| formula | symmetry | method | remark | magnetic moment [μB/formula unit] |
|---|---|---|---|---|
| anti-Ruddlesden–Popper Ca₄As₂O | No. 139 | r²SCAN+rVV10 | - | 0.00 |
| Nb2AuC | P63/mmc | r²SCAN | - | 0.00 |
| orthorhombic Mg₂Hg | No. 62 | r²SCAN | - | 0.00 |
| orthorhombic Ra₂Au₃Ge₅ | No. 72 | r²SCAN | - | 0.00 |
| monoclinic Sc₆N₅ | No. 12 | r²SCAN | - | 0.00 |
| monoclinic Ta₃O₆N | No. 9 | r²SCAN | - | 0.00 |
| NiVO3F | P21/m | r²SCAN | - | 0.00 |
| cubic TiCo₇ | No. 225 | PBEsol+SOC | doubtful | 9.02 |
| rhombohedral LaCrAs₂ | No. 166 | WC | other calculations of this phase find no net moment | 2.89 |
| triclinic Ag₅CuF₆ | No. 2 | r²SCAN | - | 0.93 |
| trigonal La₉In₃O₂ | No. 164 | r²SCAN | - | 0.00 |
| monoclinic BaMg(SO₄)₂ | No. 12 | GGA-PBE | - | 0.00 |
| orthorhombic LaP₆N₁₂H₄ | No. 39 | r²SCAN | - | 1.00 |
| hexagonal CrSe | No. 194 | MS0 | - | 4.00 |
| rhombohedral Fe₂PBr | No. 166 | revTPSS | another spin order may be lower | 1.98 |
| orthorhombic La₈MgNi₂Al | No. 44 | r²SCAN | - | 0.99 |
| cubic SiN₂ | No. 205 | r²SCAN | - | 0.00 |
| monoclinic Au₈MnCu₃ | No. 12 | r²SCAN | another spin order may be lower | 4.51 |
| Heusler VCo₂Al | - | GGA-PBEsol | - | 1.99 |
| Ag2W2O7 | P-1 | r²SCAN | - | 0.00 |
| monoclinic FeCoPd₄Cu₁₀ | No. 12 | GGA-PBEsol | another spin order may be lower | 4.40 |
| hexagonal MoCrP₂ | No. 187 | r²SCAN | - | 0.00 |
| rhombohedral Sb₄Si₃S₁₂ | No. 146 | r²SCAN | - | 0.00 |
| trigonal CaSiTeO₆ | No. 163 | r²SCAN | - | 0.00 |
| hexagonal MnInO₃ | No. 185 | r²SCAN+U | - | 1.33 |
| tetragonal LiRu₂Si₂ | No. 139 | GGA-PBE | - | 0.00 |
| Rb24La7ReO24 | Pm | r²SCANh | the magnetic order is undecided | 2.00 |
| rhombohedral LaNi₃ | No. 166 | r²SCAN | - | 0.29 |
| hexagonal Gd₂Co₇ | No. 194 | r²SCAN | - | 4.26 |
| tetragonal Co₂B | No. 140 | LDA+SOC | - | 1.66 |
| tetragonal CsNb₂HO₅ | No. 76 | r²SCAN | - | 0.00 |
| monoclinic PbEuI₄ | No. 10 | r²SCAN+rVV10 | - | 7.00 |